Simulation summary

At the r²SCAN+rVV10 level, HfSe2 (R-3m) shows a minimum hafnium–selenium bond distance d_min of 2.67 angstrom.

According to r²SCAN, Ba2TmReO6 (No. 225) has a reflectivity (450 nm) of 15 %, a reflectivity (550 nm) of 13 %, a reflectivity (633 nm) of 11 % and a reflectivity (650 nm) of 11 %.

According to r²SCAN, the Cu3In (1 0 0) surface (No. 139) (5.7 Å thick film) has a mean nearest-neighbor separation of 2.596 angstrom, a slab thickness between the outermost nuclei of 4.341 angstrom and a minimum atomic pair distance r_min of 2.552 angstrom.

At the HSE level, Ca2HfZrSb4 (No. 10) shows a lowest optical-branch frequency at the BZ center (negative for an imaginary mode) of 57.39 1/cm.

According to r²SCAN+rVV10, La4SiPBr2 (P2/m) has a ρλ figure of merit along the worst transport axis of 46.8 ×10⁻¹⁶ Ω m².

According to r²SCAN+rVV10, the Ta3B2 (100) (P4/mbm)/ZnTe (110) (F-43m) interface has a d_min (film–substrate) of 2.08 angstrom and an interface dipole barrier of 0.17 eV.

At the r²SCAN level, Ca3Pd5Ga6 (No. 59) shows a 4d-projected electron count per Pd site in the occupied bands of 9.4, a centre of gravity of the occupied Pd 4d states with respect to the Fermi energy of -3.40 eV, a 4s-projected electron count per Ga site in the occupied bands of 1.3, a centre of gravity of the occupied Ga 4s states with respect to the Fermi energy of -6.50 eV, a 4p-projected electron count per Ga site in the occupied bands of 2.3 and a centre of gravity of the occupied Ga 4p states with respect to the Fermi energy of -2.94 eV.

At the r²SCAN level, NaBaP3O6N3H3 (No. 12) shows a static dielectric constant κ of 7.2.

According to r²SCAN+U, BaV2SbO8 (No. 147) has a ħω_p of 0.68 eV, a root mean square (RMS) electron velocity on the Fermi surface of 1.09 ×10⁵ m/s, an interconnect figure of merit ρλ of 158 ×10⁻¹⁶ Ω m², a lowest plasma frequency ωp of 0.45 eV, a ħω_p (max) of 0.77 eV and a ρλ product along the best axis of 126 ×10⁻¹⁶ Ω m².

At the r²SCAN+rVV10 level, the ordered Zr0.5Ti0.5O2 (1 1 0) surface (No. 109) (4.7 Å thick film) shows a surface formation energy of 1.20 J/m^2.

At the r²SCAN shifted to the HSE06 gap level, Na2UTiS4 (No. 10) shows a calculated absorption threshold measured from the band-gap energy of 0.09 eV, a lowest photon energy with direct absorption coefficient α_dir ≥ 10 μm⁻¹ of 1.36 eV, an α at 589 nm (direct transitions only) of 31 per μm and an ideal solar cell efficiency for a 0.5 μm thick absorber with direct absorption only of 30.0 %.

At the HSE level, HfIr2Ga (No. 139) ((001)-plane biaxial strain: -0.8%) shows a D(E) averaged from about 0.2 eV below to about 0.2 eV above EF of 0.178 states/eV per atom, a mean Fermi speed of 10.81 10⁵ m/s, an energy relative to the unstrained structure of 2.351 meV/atom and an average in-plane normal stress (+ tensile, − compressive) of -2.889 GPa.

According to r²SCAN, Ti2Si3 (No. 69) has a shear modulus of elasticity of 103 GPa, an elastic modulus of 247 GPa, a Poisson ratio (ν) of 0.20, a density of 4.08 g/cm3, a B of 136 GPa and an AU of 0.24.

According to r²SCAN+D3(BJ), SnSSe (No. 186) ((0001)-plane biaxial strain: +2%) (remark: doubtful: two programs disagree under rev-vdW-DF2) has a strain along the (0001) plane normal of -1.467 %.

At the LDA (VWN) level, ordered BaGa0.5Al0.5 (No. 160) (remark: doubtful) shows a mean Fermi speed of 2.322 10⁵ m/s.

At the rVV10 level, LuSbI6 (No. 5) (under biaxial strain of +2% in the (001) plane, other dimensions fixed) shows a lowest optical-branch frequency at the BZ center (negative for an imaginary mode) of 31.89 1/cm.

According to r²SCAN, NiInGe (F-43m) has a calculated band gap of 0.00 eV.

At the r²SCAN level, Ag4TiS4 (No. 121) shows a refractive index for light polarized perpendicular to the c axis of 2.696 and a refractive index for polarisation parallel to the c-axis of 2.588.

According to r²SCAN, Fe6CoPt (No. 123) has a μ_Co of 1.98 μB and a μ_Pt of 0.58 μB.

According to r²SCAN, CaPd2As2 (No. 129) has a ħω_p of 4.19 eV, a root mean square (RMS) electron velocity on the Fermi surface of 5.81 ×10⁵ m/s, an interconnect figure of merit ρλ of 17.5 ×10⁻¹⁶ Ω m², a lowest plasma frequency ωp of 3.52 eV, a ħω_p (max) of 4.49 eV and a ρλ product along the best axis of 14.8 ×10⁻¹⁶ Ω m².

At the r²SCAN+rVV10 level, C13H10ClNO (No. 2) shows a formation enthalpy of -0.11 eV/atom.

According to HSE06 + SOC, free carriers (electrons) in BaSn3O4 (No. 190) has a (S²σ/τ)_max at room temperature of 12 ×10¹⁰ W/(m K² s), a (S²σ/τ)_max at T = 600 K of 28 ×10¹⁰ W/(m K² s) and a (S²σ/τ)_max at T = 900 K of 43 ×10¹⁰ W/(m K² s).

According to HSE, Ba2ZnMoN4 (No. 59) has an ε∞ of 5.56, a RI of 2.36, a Δn of 0.190, a sub-bandgap reflectance of 0.164 and an electronic polarizability volume of 20.0 Å³ per formula unit.

At the r²SCAN+rVV10 level, KLiSb2Cl8 (No. 2) shows an unsigned quadrupole coupling constant (QCC) of Li of 0.113 MHz, a highest pure quadrupole resonance frequency of lithium of 0.062 MHz, a Vzz(Sb) of -15.6 ×10²¹ V/m², a η of the EFG at Sb of 0.63, an unsigned quadrupole coupling constant (QCC) of Sb of 205 MHz and a highest pure quadrupole resonance frequency of antimony of 57.6 MHz.

At the HSE level, Ba2CdPoO6 (No. 225) shows a calculated Eg (direct) of 0.89 eV, a calculated band gap including spin-orbit coupling of 0.90 eV and a calculated lowest direct energy gap with spin–orbit effects of 0.90 eV.

According to r²SCAN+rVV10 with HSE06 band edges, H in an interstitial position in trigonal selenium (No. 152) (in the growth limit that most favours this defect) has an E_f(q = +1, EF = E_VBM) of 1.00 eV, an E_f(q = 0, EF = E_VBM) of 1.67 eV and an E_f(q = -1, EF = E_VBM) of 2.44 eV.

According to r²SCAN, YSc2Ga2 (No. 127) has a volume magnetization μ0M of 0.015 T and a spin polarisation P(EF) of -11 %.

According to r²SCAN, LaCuAl3 (No. 107) has a ħω_p of 4.3 eV, an rms Fermi velocity of 0.71 ×10⁶ m/s, a density of states at the Fermi level for both spins of 0.28 per eV per atom, a λ of 0.24, a transport EPC parameter of 0.24 and a phonon energy at which the cumulative transport electron-phonon coupling reaches half its total of 17 meV.

At the r²SCAN+U+rVV10 level, AuCr2SbO4 (No. 166) (remark: the magnetic order is undecided) shows a magnetization M of 0.00 μ_B/atom.

According to derived from AMSET without the carriers' screening of phonons (r²SCAN's bands fitted to HSE06's, with spin-orbit coupling), and from the phonons' Boltzmann equation (r²SCAN+rVV10), Ba2CeThAs4 (No. 74) (temperature: 600, bands: hse06, carriers: holes, doping: 19) has a ZT_max (p-type, T = 600 K, κph scaled from 300 K) of 0.31.

According to OFR2, LuFeNSe (No. 123) (remark: not the ground state) has a magnetization M of 0.80 μ_B/atom.

At the r²SCAN level, Nb5RhIr4 (No. 123) shows a N(EF) of 0.77 per eV per atom.